Simulation summary

Formula	Symmetry	Case	Theory	Remark	Result	experiment
Fm-3m SrO(100) on Cmc21 SrBi2Ta2O9(100)	-	-	r2SCAN+rVV10	-	shortest interfacial contact distance 2.13 Å; interface dipole Δ -3.54 eV	-
VGe	Cmcm	-	r²SCAN	-	compression modulus 118 GPa	-
Ca$_3$Pd$_3$Cu$_2$	No. 63	-	r²SCAN	-	plasma energy ħω_p 3.60 eV; Fermi-surface rms average of v$_F$ 5.21 ×10⁵ m/s; ρ$_{0λ}$ product 21.1 ×10⁻¹⁶ Ω m²; smallest intraband plasma frequency 3.21 eV; ω$_p$,max 3.98 eV; resistivity scaling figure of merit ρλ for the best axis 19.1 ×10⁻¹⁶ Ω m²	-
LiBi2TaS6	R3	-	r²SCAN	-	electron DOS mass m$_{de}$ 2.5 m_0; effective DOS N$_c$ (T = 300 K) 1e+20 per cm³; gap to the next-higher conduction band 0.18 eV; effective mass of holes 0.85 m_0; effective hole mass for density of states calculations 2.9 m_0; 300 K effective density of valence-band states N$_V$ 1.2e+20 per cm³	-
Ba$_4$MgGe$_2$N$_6$	No. 70	-	r²SCAN	-	rigidity modulus 28 GPa; elastic modulus 74 GPa	-
antifluorite Li2Te	Fm-3m	-	HSEsol	-	ΔH$_f$ -1.17 eV/atom	formation enthalpy -355.64 kJ/mol, or -1.2287 eV/atom (298.15 K)
C$_7$H$_{12}$Ag$_3$N$_3$O$_6$S	No. 2	-	HSE	-	theoretical smallest direct gap 4.00 eV; theoretical E$_g$^SOC 3.83 eV	-
rutile (TiO$_2$)	-	at p = 2.5 GPa	BLYP	-	theoretical direct band gap 1.814 eV	TiO2 (rutile, P42/mnm) at ambient pressure: smallest direct gap 3.2 eV
FrCr(CO$_3$)$_2$	No. 148	-	r2SCAN+U shifted to the HSE06 gap	-	long-wavelength index of refraction 1.73; optical dielectric constant 3.00; refractive index at a wavelength of 589 nm 1.76; static electronic birefringence 0.191; birefringence Δn at 589 nm 0.208; Abbe number (ν$_d$) 37	-
LaCuMnSe$_3$	No. 11	300 K	r²SCAN	-	phonon frequency below which 50% of the heat is carried 34 cm-1; phonon frequency below which 90% of the heat is carried 102 cm-1	-
Ca$_4$Se$_3$Cl$_2$	No. 12	-	r2SCAN+rVV10	-	energy above hull (E$_{hull}$) 52 meV/atom; cohesive energy per atom 4.62 eV/atom; mass per unit volume 3.13 g/cm³	-
NbOClBr2	C2	-	rVV10	-	volume per atom 25.1 Å^3/atom	-
Nb$_3$CrMn$_2$Ge$_3$	No. 38	-	LDA	-	compression modulus 214 GPa	-
RhAl$_7$	No. 123	-	HSEsol	-	average DOS within approximately ±0.2 eV of the Fermi level 0.273 states/eV per atom	-
La6Ir2Pt	P-31m	-	r²SCAN	metallic, and in good metals electrons carry most of the heat	K/G 3.24; longitudinal wave velocity 3.13 km/s; transverse wave speed c$_T$ 1.46 km/s; average sound velocity 1.65 km/s; Debye temperature 152 K; minimum lattice contribution to the thermal conductivity 0.32 W/mK	-
FeBi$_2$F$_8$(010)	No. 12	3.7 Å slab	r²SCAN	-	highest spin moment of any atom 3.487 μB	-
TlCuMnSe$_2$	No. 119	-	r2SCAN shifted to the HSE06 gap	-	theoretical offset of the absorption onset above the band gap 0.17 eV; energy at which direct absorption first reaches 10 per micrometre 2.40 eV; α$_{direct}$ at λ = 589 nm 1.6 per μm; ideal solar cell efficiency for a 0.5 μm thick absorber with direct absorption only 19.8 %	-
ZrIr$_2$	No. 141	-	r²SCAN	-	interband ε$_2$ at 3 eV 23; interband ε$_2$ at 5 eV 14	-
ordered K$_{1.5}$Na$_{0.5}$CoCl$_4$	No. 164	-	r2SCAN+U+rVV10	-	volume per atom 27.4 Å^3/atom	-
In$_3$Sn	No. 139	-	GGA-PBEsol	-	average DOS within approximately ±0.2 eV of the Fermi level 0.448 states/eV per atom; average v$_F$ 13.15 10⁵ m/s; C11 45.21 GPa; C12 51.09 GPa; C13 47.32 GPa; C33 50.29 GPa	-
NiPtCu$_2$	No. 12	-	r²SCAN	-	DOS(E$_F$) 0.46 per eV per atom	-
MoNi$_4$Cu$_2$	No. 65	-	r²SCAN	-	distance between nearest copper atoms 2.32 Å; Ni–Cu nearest-neighbor distance 2.35 Å; Mo–Ni nearest-neighbor distance 2.50 Å	-
Sc$_6$Sb$_2$P	No. 189	-	r²SCAN	-	magnetic moment per atom 0.23 μB/atom	-
Si$_{20}$Te$_{80}$ glass	-	-	r2SCAN+rVV10	a learned potential made the glass	dens. 4.91 g/cm³	-
Cs$_4$PtO$_4$	No. 12	-	SevenNet-0 (machine-learned potential)	-	volume per atom 26.2 Å^3/atom	-
MgCdSeS	P3m1	holes	r2SCAN + spin-orbit coupling	-	maximum power factor divided by relaxation time at 300 K 5.3 ×10¹⁰ W/(m K² s); maximum power factor divided by relaxation time at 600 K 18 ×10¹⁰ W/(m K² s); maximum power factor divided by relaxation time at 900 K 33 ×10¹⁰ W/(m K² s)	-
SrRuP	P4/nmm	-1.6% biaxial strain in the (001) plane	r²SCAN	-	lattice constant a 3.955 Å; c-axis length 9.201 Å; mass per unit volume 5.068 g/cm³; mean nearest-neighbour distance 2.607 Å; smallest first-neighbour distance of phosphorus 2.316 Å; longest P bond length in the first coordination shell 2.316 Å	-
Zn$_2$GeO$_3$	No. 33	-	r²SCAN	-	theoretical smallest direct gap 3.13 eV	-
Ba$_5$Sb$_4$	No. 64	Sn-on-Sb substitution, 8f site, fractional coordinates 0, 0.11, 0.61	HSE	further charges may be stable	(0/-) CTL above the VBM 0.11 eV; (0/-) CTL below the CBM 0.62 eV	-
GaAlN2	P3m1	O on N's site, site 1b at 1/3 2/3 0.87	r2SCAN with HSE06 band edges	further charges may be stable	number of unpaired electrons (q = +1) 0.00; number of unpaired electrons (q = 0) 1	-
PbIn2PaCl8	P2/m	-	r2SCAN+rVV10	-	magnetic moment per atom 0.08 μB/atom	-
olivine-type NaEuGeO$_4$	-	-	r²SCAN	without LO-TO splitting	highest Γ-point phonon frequency 808 cm-1	-